Computed values

At the DFT (r2SCAN) level, KAm(NH2)4 (C2/c) shows a theoretical least direct gap of 0.43 eV and a theoretical band gap with spin-orbit coupling of 0.24 eV.

According to hybrid DFT (HSE06), Y2NiRhO6 (P21/c) has a theoretical least direct gap of 1.42 eV.

According to hybrid DFT (HSE06), KLiTlBi (R3m) has a theoretical least direct gap of 1.22 eV and a theoretical band gap with spin-orbit coupling of 0.00 eV.

According to GW (G0W0@r2SCAN), Li1 O3 Rb1 Zn2 (P4$_{2}$/mnm) has a theoretical least direct gap of 4.38 eV, a quasiparticle weight at valence top of 0.77, a quasiparticle weight at conduction bottom of 0.83, a theoretical band gap with spin-orbit coupling of 4.37 eV and a theoretical least direct gap with spin-orbit coupling of 4.37 eV.

At the r2SCAN+U level, Ba2SrFe2O6 (I4/mmm) shows a theoretical least direct gap of 2.41 eV.

Experimentally, LiInSe2 (Pna21) has a band gap of 2.85 eV. At the hybrid DFT (HSE06) level, orthorhombic LiInSe$_{2}$ shows a theoretical least direct gap of 2.66 eV.

At the DFT (r2SCAN) level, Ca1 F6 Si1 (P6$_{3}$/m) shows a theoretical least direct gap of 8.48 eV.

At the hybrid DFT (HSE06) level, K2FeGeTe4 (I-42m) shows a theoretical least direct gap of 1.50 eV.